Computed values

Compound & Space group & System & Method & Result \\
\hline
Sc2Te3 & Fddd & Fe_Sc, Wyckoff position 16g (0.12, 0.12, 0.04) & r2SCAN+rVV10 with HSE06 band edges & number of unpaired electrons per defect of charge 0 5; number of unpaired electrons per defect of charge -1 4 \\
GaAgTeSe & Cc & V_Te & r2SCAN+rVV10 with HSE06 band edges & number of unpaired electrons per defect of charge +2 0.00; number of unpaired electrons per defect of charge 0 0.00; number of unpaired electrons per defect of charge -1 1; number of unpaired electrons per defect of charge -2 0.00 \\